Computed values

With DFT-r2SCAN, we obtain for MgTi2In4 (I4/mmm) an energy above hull of 83 meV/atom, a cohesive energy of 3.10 eV/atom, a states at Fermi level of 0.35 per eV per atom, an unenhanced Sommerfeld coefficient of 5.81 mJ/(mol K²) and a density of 6.21 g/cm³.

Calculations on Ca5Pd2Ge (I4/mcm) with DFT-r2SCAN yield an energy above hull of 29 meV/atom, a cohesive energy of 3.44 eV/atom, a states at Fermi level of 0.51 per eV per atom, an unenhanced Sommerfeld coefficient of 9.68 mJ/(mol K²) and a density of 3.81 g/cm³.

With DFT-r2SCAN, we obtain for Ga₃ZnCo₄ (R-3m) an energy above hull of 22 meV/atom, a cohesive energy of 3.75 eV/atom, a states at Fermi level of 0.29 per eV per atom, an unenhanced Sommerfeld coefficient of 5.52 mJ/(mol K²) and a density of 9.15 g/cm³.

With r2SCAN+rVV10, we obtain for La₆Si₂Te₃S (C2/m) an energy above hull of 19 meV/atom, a cohesive energy of 5.45 eV/atom, a states at Fermi level of 0.39 per eV per atom, an unenhanced Sommerfeld coefficient of 11.0 mJ/(mol K²), a density of 5.77 g/cm³ and a formation energy with spin-orbit coupling of -1.647 eV/atom.

With DFT-r2SCAN, we obtain for CrPd4Pt (Pmmm) an energy above hull of 58 meV/atom, a cohesive energy of 4.37 eV/atom, a states at Fermi level of 1.45 per eV per atom, an unenhanced Sommerfeld coefficient of 20.52 mJ/(mol K²), a density of 12.58 g/cm³ and a formation energy with spin-orbit coupling of -0.107 eV/atom.

Calculations on SrCaIr2 (Amm2) with DFT-r2SCAN yield an energy above hull of 72 meV/atom, a cohesive energy of 4.88 eV/atom, a states at Fermi level of 0.44 per eV per atom, an unenhanced Sommerfeld coefficient of 4.20 mJ/(mol K²), a density of 8.07 g/cm³ and a formation energy with spin-orbit coupling of -0.336 eV/atom.

Calculations on Al₂Ba₃Si₄ (C2/m) with DFT-r2SCAN yield an energy above hull of 13 meV/atom, a cohesive energy of 4.00 eV/atom, a states at Fermi level of 0.40 per eV per atom, an unenhanced Sommerfeld coefficient of 8.46 mJ/(mol K²) and a density of 3.98 g/cm³.

With r2SCAN+rVV10, we obtain for TaPtSe5 (Cmcm) an energy above hull of 24 meV/atom, a cohesive energy of 4.60 eV/atom, a states at Fermi level of 0.20 per eV per atom, an unenhanced Sommerfeld coefficient of 3.29 mJ/(mol K²), a density of 8.04 g/cm³ and a formation energy with spin-orbit coupling of -0.597 eV/atom.

With DFT-r2SCAN, we obtain for Lu₂Ca (Fd-3m) an energy above hull of 238 meV/atom, a cohesive energy of 3.34 eV/atom, a states at Fermi level of 1.30 per eV per atom, an unenhanced Sommerfeld coefficient of 9.18 mJ/(mol K²) and a density of 6.23 g/cm³.

Calculations on Ir₃CoCa₂Ge₄ (P-4m2) with DFT-r2SCAN yield an energy above hull of 68 meV/atom, a cohesive energy of 5.16 eV/atom, a states at Fermi level of 0.43 per eV per atom, an unenhanced Sommerfeld coefficient of 10.1 mJ/(mol K²), a density of 9.50 g/cm³ and a formation energy with spin-orbit coupling of -0.574 eV/atom.

With DFT-r2SCAN, we obtain for GaCuNi₁₄ (Amm2) an energy above hull of 39 meV/atom, a cohesive energy of 4.52 eV/atom, a states at Fermi level of 1.07 per eV per atom, an unenhanced Sommerfeld coefficient of 40.2 mJ/(mol K²) and a density of 9.24 g/cm³.

With DFT-r2SCAN, we obtain for Y₃Ge₃Si₂ (P-62m) an energy above hull of 10 meV/atom, a cohesive energy of 4.91 eV/atom, a states at Fermi level of 0.48 per eV per atom, an unenhanced Sommerfeld coefficient of 9.12 mJ/(mol K²) and a density of 5.38 g/cm³.

Calculations on IrAcK₂O₆ (C2/m) with DFT-r2SCAN yield an energy above hull of 54 meV/atom, a cohesive energy of 4.74 eV/atom, a states at Fermi level of 0.56 per eV per atom, an unenhanced Sommerfeld coefficient of 13.3 mJ/(mol K²), a density of 6.10 g/cm³ and a formation energy with spin-orbit coupling of -1.811 eV/atom.

With r2SCAN+U, we obtain for NiAg₂Rb₃F₉ (P-3m1) an energy above hull of 6 meV/atom, a states at Fermi level of 0.11 per eV per atom, an unenhanced Sommerfeld coefficient of 4.1 mJ/(mol K²) and a density of 5.03 g/cm³.

Calculations on Al₄RuNi₃ (P4/mmm) with DFT-r2SCAN yield an energy above hull of 32 meV/atom, a cohesive energy of 5.02 eV/atom, a states at Fermi level of 0.41 per eV per atom, an unenhanced Sommerfeld coefficient of 7.68 mJ/(mol K²) and a density of 6.56 g/cm³.

Calculations on Y3Pt4Si6 (P21/m) with DFT-r2SCAN yield an energy above hull of 0.0 meV/atom, a cohesive energy of 5.95 eV/atom, a states at Fermi level of 0.33 per eV per atom, an unenhanced Sommerfeld coefficient of 10.1 mJ/(mol K²), a density of 8.80 g/cm³ and a formation energy with spin-orbit coupling of -1.098 eV/atom.